LDA gives Y3Co2Se2 (space group R-3m) a unit cell volume (hexagonal axes, Z = 3) of 415.6 Å³ and a volume per atom of 19.79 Å³. r2SCAN predicts that W₅AlTa₄ (space group #123) has a unit cell volume (10 atoms) of 165.3 Å³.